At the r2SCAN+rVV10 shifted to the HSE06 gap level, tetragonal UOBr3 (uranium oxide tribromide) (space group #136) shows a calculated energy difference ΔE (absorption onset minus band gap) of 0.56 eV, a direct optical absorption onset E_onset at 10 μm⁻¹ of 3.44 eV, a direct absorption coefficient at 589 nm of 0.00 per μm and an ideal solar cell efficiency for a 0.5 μm thick absorber with direct absorption only of 3.7 %. According to PET-OMat-S (machine-learned potential), orthorhombic SnCu4GeS2Te4 (space group #25) (1/1 SL) has an atomic volume of 25 Å^3/atom. At the r2SCAN+rVV10 level, triclinic C10H18O3 (space group #2) shows a hole mass along an axis tilted 9° from [1−10] of 10 mₑ and a hole mass along an axis tilted 4° from [110] of 45 mₑ. At the r2SCAN meta-GGA level, MgZrPd6 (space group P4/mmm) shows an imaginary part of the dielectric constant due to interband transitions at 0.5 eV of 37, an imaginary part of the dielectric constant due to interband transitions at 0.75 eV of 16, an imaginary part of the dielectric constant due to interband transitions at 1 eV of 13, an imaginary part of the dielectric constant due to interband transitions at 1.25 eV of 13, an imaginary part of the dielectric constant due to interband transitions at 1.5 eV of 15 and an imaginary part of the dielectric constant due to interband transitions at 2 eV of 35.